DFT results

We ran DFT-PBEsol on Al3B2P3As2 in R3m and found that its volume of the conventional unit cell (hexagonal axes) is 530.2 Å³ and its number of formula units Z is 3.

We ran r²SCAN+rVV10 on CsLuHf2O6 in P-1 and found that its volume of the conventional unit cell is 344.8 Å³ and its number of formula units Z is 2.

We ran DFT (r2SCAN) on AgCu5S4 in P-4 and found that its volume of the conventional unit cell is 160.9 Å³ and its number of formula units Z is 1.

We ran DFT (r2SCAN) on AGS in P63/mmc and found that its volume of the conventional unit cell is 143.1 Å³, its number of atoms in the cell is 8 and its volume per atom is 17.89 Å³.

When B2 ScIr in Pm-3m is calculated with DFT-PBE, the volume of the conventional unit cell (2 atoms) is 33.66 Å³ and the volume per atom is 16.83 Å³.

When Cs3KO in P63/mmc is calculated with DFT (r2SCAN), the volume of the conventional unit cell (20 atoms) is 1115 Å³ and the volume per atom is 55.75 Å³.

We ran MS-PBEl on Cs2NaIrCl6 in P-3m1 and found that its volume of the conventional unit cell is 334.0 Å³ and its number of atoms in the cell is 10.

When Co2PdNi3 in P2/m is calculated with DFT-PBEsol, the volume of the conventional unit cell (Z = 1) is 67.20 Å³ and the volume per atom is 11.20 Å³.

We ran DFT (r2SCAN) on zinc-blende ZnS in F-43m and found that its volume of the conventional unit cell is 156.3 Å³ and its number of formula units Z is 4.

We ran LAK on zinc-blende SnGe and found that its volume of the conventional unit cell is 245.4 Å³ and its number of formula units Z is 4.

When Rb2CdBr6 in P21/c is calculated with r²SCAN+rVV10, the volume of the conventional unit cell (Z = 2) is 612.9 Å³ and the volume per atom is 34.05 Å³.

We ran SevenNet-0 (machine-learned potential) on TiGe2O6 in C2 and found that its volume of the conventional unit cell (Z = 2) is 294.3 Å³.